Simulation summary

We ran DFT (r2SCAN) on intermetallic HfRuIrGa (F$\bar{4}$3m) and found that its isochoric molar heat capacity at 50 K is 25.2 J/(mol K), its isochoric molar heat capacity at 100 K is 64.8 J/(mol K), its isochoric molar heat capacity at 200 K is 88.8 J/(mol K), its isochoric molar heat capacity at 298 K is 94.8 J/(mol K), its isochoric molar heat capacity at 600 K is 98.4 J/(mol K) and its isochoric molar heat capacity at 1000 K is 99.2 J/(mol K).
When SnSO4 (P-1) is calculated with r2SCAN+rVV10, the isochoric molar heat capacity at 50 K is 31.2 J/(mol K), the isochoric molar heat capacity at 100 K is 56.4 J/(mol K), the isochoric molar heat capacity at 200 K is 84.0 J/(mol K), the isochoric molar heat capacity at 298 K is 101.4 J/(mol K), the isochoric molar heat capacity at 600 K is 130.2 J/(mol K) and the isochoric molar heat capacity at 1000 K is 141.6 J/(mol K).